Computed values

Q: What does r2SCAN give for ScPuS₃ (space group Pnma)?
A: The magnetisation μ0M is 0.53 T.

Q: What does r2SCAN give for V₅Ru₂Ir (space group I4/mmm)?
A: The magnetisation μ0M is 0.16 T and the electron spin polarisation at εF is 68 %.

Q: What does r²SCAN+rVV10 give for C₁₈H₂₀B₂F₆MnN₁₂Sb (space group P1̄)?
A: The magnetisation μ0M is 0.039 T.

Task: estimate the r2SCAN result for La₂B₃C₂ (space group P2/m).
Answer: magnetisation μ0M 0.078 T and electron spin polarisation at εF -15 %

Task: estimate the r²SCAN+U+rVV10 result for NiMnI₆ (space group C2/m).
Answer: magnetisation μ0M 0.10 T and electron spin polarisation at εF 2 %

Task: estimate the r2SCAN result for Mn₃Co (space group P4/mmm).
Answer: magnetisation μ0M 1.06 T and electron spin polarisation at εF 6 %

Task: estimate the r²SCAN+U result for Ag₂Cu₃F₈ (space group P1̄).
Answer: magnetisation μ0M 0.20 T

Task: estimate the r2SCAN result for Na₄Cd₃PuO₈ (space group R3̄m).
Answer: magnetisation μ0M 0.11 T

Task: estimate the r2SCAN result for Ba3YIr2O9 (space group P63/mmc).
Answer: magnetisation μ0M 0.049 T and electron spin polarisation at εF -44 %

Q: What does r2SCAN give for Ni8Rh2Zn (space group C2/m)?
A: The magnetisation μ0M is 0.65 T and the electron spin polarisation at εF is -62 %.

Task: estimate the r2SCAN result for RuPt₆Zn (space group P4/mmm).
Answer: magnetisation μ0M 0.37 T and electron spin polarisation at εF 3 %

Q: What does r2SCAN give for CrO₂ (space group Pnma)?
A: The magnetisation μ0M is 0.75 T and the electron spin polarisation at εF is 100 %.
Experiment gives CrO2 (tetragonal, P42/mnm) a saturation magnetisation of 0.616 T (powder, acicular recording particles).

Q: What does r2SCAN give for TiFe₂Al₅ (space group I4/mmm)?
A: The magnetisation μ0M is 0.46 T and the electron spin polarisation at εF is -53 %.

Q: What does r2SCAN give for MnU2O2Se3 (space group I4/mmm)?
A: The magnetisation μ0M is 0.68 T and the electron spin polarisation at εF is 100 %.

Task: estimate the r2SCAN result for CrNi6Rh2 (space group C2/m).
Answer: magnetisation μ0M 0.25 T and electron spin polarisation at εF -61 %

Q: What does r2SCAN give for Sc3Co4Ga2 (space group C2/m)?
A: The magnetisation μ0M is 0.40 T and the electron spin polarisation at εF is -30 %.

Q: What does r2SCAN give for Hf₂Rh₃Sn₂ (space group R3m)?
A: The magnetisation μ0M is 0.090 T and the electron spin polarisation at εF is 92 %.

Q: What does r²SCAN+U give for Co2Mn3O8 (space group Pmn21)?
A: The magnetisation μ0M is 0.27 T.

Task: estimate the r2SCAN result for Y₃Ru₈B₆ (space group Fmmm).
Answer: magnetisation μ0M 0.043 T and electron spin polarisation at εF -21 %

Q: What does r2SCAN give for Eu₆AsO₁₂ (space group R3̄)?
A: The magnetisation μ0M is 1.56 T and the electron spin polarisation at εF is 100 %.

Q: What does r2SCAN give for BaSr2CaAg (space group P4/mmm)?
A: The magnetisation μ0M is 0.002 T and the electron spin polarisation at εF is -4 %.

Task: estimate the r2SCAN result for V₅CrGa₂ (space group P4̄m2).
Answer: magnetisation μ0M 0.037 T and electron spin polarisation at εF -20 %

Q: What does r2SCAN give for Ni₂Pt (space group Cmcm)?
A: The magnetisation μ0M is 0.63 T and the electron spin polarisation at εF is -77 %.

Task: estimate the r²SCAN+rVV10 result for K₂Ce₂MnSe₆ (space group C2/m).
Answer: magnetisation μ0M 0.17 T